Calculated properties

alpha′-FeCo | PBE | cell volume V (2 atoms): 22.94 Å³